Calculated properties

Pt<sub>2</sub>YCa (Amm2, no. 38) was studied in DFT (PBEsol), where its conventional cell volume equals 174.2 Å³, its number of atoms in the cell equals 8 and its volume per atom equals 21.78 Å³.
Sn<sub>4</sub>AuPt (P4/mmm, no. 123) was studied in DFT (r2SCAN), where its cell volume V (Z = 1) equals 144.0 Å³.
Within MACE-MPA-0 (machine-learned potential), Ni<sub>2</sub>Mo (P6/mmm, no. 191) is found to have a conventional cell volume of 36.99 Å³ and a number of formula units Z of 1.
Within DFT-LDA, CrWNb<sub>3</sub>SiB<sub>2</sub> (Fmm2, no. 42) is found to have a volume of the unit cell of 800.6 Å³ and a number of atoms in the cell of 64.
Within PET-MAD-S 1.6 (machine-learned potential), LiTlIBr (R3m, no. 160) is found to have a unit-cell volume (hexagonal axes, 12 atoms) of 373.7 Å³.
Within r2SCAN+rVV10, Sn<sub>2</sub>Zn<sub>7</sub>K<sub>2</sub>As<sub>8</sub> (P-4m2, no. 115) is found to have a unit cell volume of 438.9 Å³ and a number of atoms in the cell of 19.
AlRu<sub>4</sub>Si<sub>3</sub> (Im-3m, no. 229) was studied in DFT (PBEsol), where its unit cell volume (Z = 2) equals 198.6 Å³.
V<sub>3</sub>Ga (vanadium-gallium) (P6<sub>3</sub>/mmc, no. 194) was studied in HISS, where its cell volume V (8 atoms) equals 107.4 Å³.
Within hybrid DFT (HSE06), Ag<sub>4</sub>RbFr<sub>3</sub> (Pmmm, no. 47) is found to have a conventional cell volume (Z = 1) of 380.2 Å³.
Within DFT (PBE), PtIrMoW (Pmm2, no. 25) is found to have a cell volume V of 60.95 Å³ and a number of atoms in the cell of 4.
Within DFT (r2SCAN), FeGdSi (P4/nmm, no. 129) is found to have a unit cell volume (6 atoms) of 107.6 Å³.
CrTl<sub>2</sub>NaCl<sub>6</sub> (P-3m1, no. 164) was studied in hybrid DFT (HSE06), where its unit cell volume (10 atoms) equals 298.6 Å³.
SnHgAu<sub>2</sub>SSe<sub>3</sub> (Cm, no. 8) was studied in optB88-vdW, where its unit-cell volume equals 443.6 Å³, its number of atoms in the cell equals 16 and its volume per atom equals 27.72 Å³.
ZrSiTe (zirconium silicon telluride) (P4/nmm, no. 129) was studied in DFT-LDA, where its cell volume V (Z = 2) equals 120.3 Å³ and its volume per atom equals 20.04 Å³.
SnSi<sub>7</sub> (P-43m, no. 215) was studied in DFT (r2SCAN), where its cell volume V equals 173.9 Å³ and its number of atoms in the cell equals 8.
Within r2SCAN+rVV10, Cs<sub>2</sub>Te<sub>2</sub> (Cmce, no. 64) is found to have a unit cell volume (Z = 4) of 774.4 Å³.
scheelite-type calcium wolframate was studied in DFT (PBEsol), where its unit cell volume (24 atoms) equals 308.2 Å³.
TaGaZn<sub>2</sub>N<sub>4</sub> (I-4, no. 82) was studied in DFT (r2SCAN), where its unit cell volume equals 195.5 Å³ and its number of formula units Z equals 2.
RhIr4 (R-3m) was studied in DFT (r2SCAN), where its unit cell volume (hexagonal axes, 15 atoms) equals 211.6 Å³.
Within DFT (PBEsol), rocksalt tantalum(IV) carbide is found to have a conventional cell volume (8 atoms) of 87.51 Å³ and a volume per atom of 10.94 Å³.
ZrPbSe<sub>3</sub> (Pm-3m, no. 221) was studied in DFT (PBEsol), where its unit cell volume equals 137.7 Å³ and its number of formula units Z equals 1.
PbMgP<sub>2</sub>O<sub>8</sub> (C2/m, no. 12) was studied in r2SCAN+rVV10, where its unit cell volume (24 atoms) equals 281.0 Å³.
alpha-cristobalite SiO2 (P41212) was studied in MACE-MPA-0 (machine-learned potential), where its volume of the conventional unit cell (Z = 4) equals 186.1 Å³.
InMg<sub>2</sub>CuS<sub>4</sub> (I-42m, no. 121) was studied in r2SCAN+rVV10, where its volume of the conventional unit cell (16 atoms) equals 347.4 Å³.
Within DFT (r2SCAN), Na (elemental sodium) (Im-3m, no. 229) is found to have a conventional cell volume of 75.42 Å³ and a number of atoms in the cell of 2.
Al<sub>2</sub>STe<sub>2</sub> (Imm2, no. 44) was studied in hybrid DFT (HSE06), where its volume of the unit cell (Z = 2) equals 296.8 Å³ and its volume per atom equals 29.68 Å³.
Within BLYP, SnMgSrSe<sub>4</sub> (Fdd2, no. 43) is found to have a cell volume (Z = 32) of 7159 Å³.
Within DFT (PBEsol), YSi (P21/m) is found to have a cell volume V of 84.23 Å³ and a number of atoms in the cell of 4.
Within r2SCAN+rVV10, NbW2O8 (P21/m) is found to have a volume of the conventional unit cell (22 atoms) of 325.8 Å³ and a volume per atom of 14.81 Å³.
GaInSeTe (R3m, no. 160) was studied in SevenNet-0+D3(BJ) (machine-learned potential), where its volume of the unit cell (hexagonal axes, 12 atoms) equals 351.8 Å³.
Within DFT (r2SCAN), Bi<sub>2</sub>O<sub>3</sub> (bismuth sesquioxide) (R32, no. 155) is found to have a unit cell volume (hexagonal axes) of 282.0 Å³, a number of atoms in the cell of 15 and a volume per atom of 18.80 Å³.
Within r2SCAN+D3(BJ)-ATM, TiSi<sub>3</sub>C<sub>4</sub> (Pmm2, no. 25) is found to have a cell volume V of 87.47 Å³, a number of formula units Z of 1 and a volume per atom of 10.93 Å³.